## Hf5In2 (C2/m)
r2SCAN results
lightness (L*): 77
a*: 1
b* (CIELAB color): 2
CIELAB chroma: 2

## FeCr2SeS3 (Cm)
r2SCAN+U and HSE06 results
position of the strongest infrared absorption band: 330 1/cm
integrated molar absorption coefficient of the strongest IR band: 446 km/mol
total IR intensity: 2101 km/mol
highest LO frequency of the IR-active modes: 382 1/cm

## triclinic C7H9CuNO7P2 (P-1)
r2SCAN+rVV10 results
shear modulus G: 16.9 GPa
modulus of elasticity: 43.2 GPa
Poisson's ratio (μ): 0.28
density: 2.35 g/cc
bulk modulus (K): 27.1 GPa
universal anisotropy index (5G_V/G_R + K_V/K_R − 6): 2.3

## tetragonal In2Pd9V (P4/mmm)
r2SCAN results
V 3d PDOS per atom integrated over occupied states: 3.6
centre of gravity of the occupied V 3d states with respect to the Fermi energy: -2.03 eV
Pd 4d PDOS per atom integrated over occupied states: 9.3
centre of gravity of the occupied Pd 4d states with respect to the Fermi energy: -2.72 eV
In 5s PDOS per atom integrated over occupied states: 1.1
centre of gravity of the occupied In 5s states with respect to the Fermi energy: -5.87 eV

## Tl3ScSb2Te6 (C2/m)
r2SCAN+rVV10 results
computed E_g: 0.69 eV

## monoclinic Cd2AgCuBa2S5 (Cm), biaxially strained by +1.5% in the (001) plane
HSE06 results
lowest ω_opt(Γ) (< 0 if imaginary): 38.30 1/cm

## KMgH3 (110) (Pm-3m)/SnO2 (110) (P4_2/mnm) junction, coincidence cell 2
r2SCAN+rVV10 results
separation work: 1.84 J/m^2
smallest cross-interface atomic separation: 1.71 Å
interfacial dipole: -1.47 eV

## hexagonal Y3Se (P-6m2)
r2SCAN+rVV10 results
unscreened plasma frequency: 2.39 eV
rms band velocity at the Fermi level: 3.18 ×10⁵ m/s
ρ_0 × λ: 27.8 ×10⁻¹⁶ Ω m²
smallest intraband plasma frequency: 1.26 eV
largest principal value of ω_p: 2.79 eV
resistivity × MFP along the best axis: 20.3 ×10⁻¹⁶ Ω m²

## Hf3VSe8 (R-3m)
HSE06 results
computed E_g: 0.00 eV

## monoclinic C12H10O2 (P2_1/c)
r2SCAN+rVV10 results
E_above_hull: 387 meV per atom
cohesive energy E_c: 5.03 eV per atom
density: 1.33 g/cc

## tetragonal Rh9V2Ti (P4/mmm)
r2SCAN results
unscreened free-electron (Drude) plasma energy: 5.46 eV
minimum Drude plasma frequency over polarization directions: 5.21 eV
energy of the lowest plasmon mode: 9.48 eV
Q_LSP (−ε′/ε″) at 633 nm: 0.04
solar-weighted absorptance of an optically thick sample: 29 %
visible transmittance T_vis at a film thickness of 10 nm: 5 %

## monoclinic C13H11N3O7 (P2_1)
r2SCAN+rVV10 results
m*_DOS (electrons): 8.0 m0
N_c at 300 K: 5.7e+20 cm⁻³
energy separation to the next conduction band: 0.06 eV
hole mass: 14 m0
valence band DOS mass: 8.2 m0
valence band effective density of states N_v at 300 K: 5.9e+20 cm⁻³